{"compound": "alpha-MoB2", "space_group": "P6/mmm", "system": "Al substituting for Mo, 1 in 8", "method": "PBEsol", "density of states within about 0.4 eV of the Fermi level [states/eV per atom]": 0.422}
{"compound": "Pd6Cu2Ge", "space_group": "No. 189", "system": "neutral V_Pd (12-fold site), calculated in a cell of 27 atoms", "method": "r2SCAN", "density of states within about 0.4 eV of the Fermi level [states/eV per atom]": 0.559}
{"compound": "Pd2Si", "space_group": "No. 129", "system": "neutral V_Pd (9-fold site), calculated in a cell of 24 atoms", "method": "PBEsol", "density of states within about 0.4 eV of the Fermi level [states/eV per atom]": 0.214}
{"compound": "V3B2", "space_group": "No. 127", "method": "LDA", "density of states within about 0.4 eV of the Fermi level [states/eV per atom]": 0.409}
{"compound": "Ca4Mg6Zn3In", "space_group": "No. 1", "method": "HSE06", "density of states within about 0.4 eV of the Fermi level [states/eV per atom]": 0.443, "energy of mixing from Ca2Mg3Zn2 and Ca2Mg3In2 in the C2/m structure [meV/atom]": 1.836}
{"compound": "TaNb5N6", "space_group": "No. 38", "method": "optB88-vdW", "density of states within about 0.4 eV of the Fermi level [states/eV per atom]": 0.149}
{"compound": "NbWMn4", "space_group": "No. 164", "method": "vdW-DF3-opt1", "density of states within about 0.4 eV of the Fermi level [states/eV per atom]": 1.374}
{"compound": "La2SbSe", "space_group": "Fd-3m", "method": "r2SCAN+rVV10", "density of states within about 0.4 eV of the Fermi level [states/eV per atom]": 0.441}
{"compound": "Pd5Si", "space_group": "No. 63", "method": "HSEsol", "density of states within about 0.4 eV of the Fermi level [states/eV per atom]": 0.432}
{"compound": "RuBi2O6", "space_group": "C2/m", "method": "PBEsol", "density of states within about 0.4 eV of the Fermi level [states/eV per atom]": 0.336}
{"compound": "SrCa5Zn6", "space_group": "Cmmm", "method": "r2SCAN+SOC", "density of states within about 0.4 eV of the Fermi level [states/eV per atom]": 0.630}
{"compound": "Pd5CuSe8", "space_group": "No. 119", "system": "neutral V_Pd (6-fold site), calculated in a cell of 28 atoms", "method": "PBEsol", "density of states within about 0.4 eV of the Fermi level [states/eV per atom]": 0.539}
{"compound": "VCrRh10", "space_group": "No. 44", "method": "PBEsol", "density of states within about 0.4 eV of the Fermi level [states/eV per atom]": 1.127}
{"compound": "Hf2Mo3Cr", "space_group": "No. 166", "system": "neutral Mo_Cr, calculated in a cell of 24 atoms", "method": "HSE06", "density of states within about 0.4 eV of the Fermi level [states/eV per atom]": 0.437}
{"compound": "MgLaRhGe2", "space_group": "No. 119", "system": "Sr_La, 1 out of 5", "method": "HISS", "density of states within about 0.4 eV of the Fermi level [states/eV per atom]": 0.353}
{"compound": "CdO", "space_group": "Fm-3m", "method": "rev-vdW-DF2", "density of states within about 0.4 eV of the Fermi level [states/eV per atom]": 0.316}
{"compound": "HfZrMo2Si2", "space_group": "Pmn21", "method": "r2SCAN+SOC", "density of states within about 0.4 eV of the Fermi level [states/eV per atom]": 0.421}
{"compound": "WMo2TaSe8", "space_group": "P3m1", "method": "PBEsol+SOC", "density of states within about 0.4 eV of the Fermi level [states/eV per atom]": 0.227}
{"compound": "L10 CoPt", "space_group": "No. 123", "system": "In_Pt, In doping level: 12.5%", "method": "r2SCAN", "density of states within about 0.4 eV of the Fermi level [states/eV per atom]": 0.822, "spin polarisation near the Fermi level [%]": -66.00, "net spin moment of the cell [μB]": 18.46, "largest spin moment on one atom [μB]": 2.101}
{"compound": "HfW2TiO8", "space_group": "Imm2", "method": "PBEsol", "density of states within about 0.4 eV of the Fermi level [states/eV per atom]": 0.432, "shear modulus (Hill average) [GPa]": 95.28, "Young's modulus (Hill average) [GPa]": 253.8, "Poisson's ratio (Hill average)": 0.332, "longitudinal speed of sound in a polycrystal [km/s]": 6.538, "transverse speed of sound in a polycrystal [km/s]": 3.282}
{"compound": "β-MoGe2", "system": "Ta_Mo, 1 out of 9", "method": "BEEF-vdW", "density of states within about 0.4 eV of the Fermi level [states/eV per atom]": 0.286}
{"compound": "Pd5SnP", "space_group": "No. 123", "method": "PBEsol", "density of states within about 0.4 eV of the Fermi level [states/eV per atom]": 0.406}
{"compound": "Y2CoAl", "space_group": "No. 123", "system": "Hg_Al, 1 out of 8", "method": "PBEsol", "density of states within about 0.4 eV of the Fermi level [states/eV per atom]": 0.625, "spin polarisation near the Fermi level [%]": 0.15, "net spin moment of the cell [μB]": 4.725, "largest spin moment on one atom [μB]": 0.889}
{"compound": "Sn3Ge7", "space_group": "No. 44", "system": "neutral V_Ge (site 3 of 7), calculated in a cell of 30 atoms", "method": "LDA", "density of states within about 0.4 eV of the Fermi level [states/eV per atom]": 0.236}